| formula | space group | functional | result |
|---|---|---|---|
| orthorhombic YGa5 | No. 65 | DFT (r2SCAN) | shortest Ga–Ga distance 2.65 angstrom; d_NN(Y–Ga) 3.04 angstrom |
| tetragonal MnPdPtZn | No. 119 | DFT (r2SCAN) | d_NN(Mn–Pd) 2.68 angstrom; d_NN(Mn–Pt) 2.68 angstrom; d_NN(Pd–Zn) 2.68 angstrom |
| rhombohedral Ir2Pt3 | No. 166 | DFT (r2SCAN) | shortest Ir–Ir distance 2.65 angstrom; shortest Pt–Pt distance 2.76 angstrom |
| monoclinic Cs2H2P2O7 | No. 15 | DFT (r2SCAN) | d_NN(H–O) 1.02 angstrom; d_NN(P–O) 1.49 angstrom; d_NN(Cs–O) 3.07 angstrom |
| tetragonal tin monophosphide (SnP) | No. 123 | DFT (r2SCAN) | shortest P–P distance 2.17 angstrom; d_NN(Sn–P) 2.81 angstrom |
| AgCuSe | Cm | DFT (r2SCAN) | d_NN(Cu–Se) 2.28 angstrom; d_NN(Ag–Se) 2.58 angstrom |
| AuRuTe4 | P2/m | r2SCAN+rVV10 | d_NN(Ru–Te) 2.65 angstrom; d_NN(Au–Te) 2.70 angstrom |
| L10 MnGa | - | DFT (r2SCAN) | d_NN(Mn–Ga) 2.68 angstrom |
| Mg3Ni2RhIn3 | P-62m | DFT (r2SCAN) | d_NN(Mg–Rh) 2.62 angstrom; d_NN(Mg–Ni) 2.73 angstrom; d_NN(Ni–In) 2.82 angstrom |
| RaCoP2O7 | P-1 | r2SCAN+U | d_NN(P–O) 1.49 angstrom; d_NN(Co–O) 2.00 angstrom; d_NN(Ra–O) 2.81 angstrom |
| tetragonal Sc2NiAl8 | No. 123 | DFT (r2SCAN) | d_NN(Ni–Al) 2.44 angstrom; shortest Al–Al distance 2.64 angstrom; d_NN(Sc–Al) 2.87 angstrom |
| monoclinic Zr2TiNi2Pd2As4 | No. 6 | DFT (r2SCAN) | d_NN(Ni–As) 2.36 angstrom; d_NN(Pd–As) 2.50 angstrom; d_NN(Ti–As) 2.50 angstrom; d_NN(Zr–As) 2.71 angstrom; d_NN(Zr–Ni) 2.72 angstrom |
| cubic Cs2EuSnCl6 | No. 225 | r2SCAN+rVV10 | d_NN(Sn–Cl) 2.78 angstrom; d_NN(Eu–Cl) 2.79 angstrom; d_NN(Cs–Cl) 3.94 angstrom |
| tetragonal TmZrSb | No. 139 | DFT (r2SCAN) | shortest Zr–Zr distance 3.00 angstrom; d_NN(Zr–Sb) 3.07 angstrom; d_NN(Tm–Sb) 3.08 angstrom |
| Na2CaRuCl8 | P2/m | r2SCAN+rVV10 | d_NN(Ru–Cl) 2.31 angstrom; d_NN(Ca–Cl) 2.61 angstrom; d_NN(Na–Cl) 2.64 angstrom |
| Sc2AlVO6 | R3 | r2SCAN+U | d_NN(Al–O) 1.88 angstrom; d_NN(V–O) 1.98 angstrom; d_NN(Sc–O) 2.04 angstrom |